First-principles data

r2SCAN gives a neutral O vacancy defect (VO) in orthorhombic Be₂SiON₂ (Cmc2₁) a formation energy of a vacancy of the most electronegative species of 7.92 eV and a total magnetic moment difference (cell with one vacancy minus perfect cell) of 0.00 μ_B.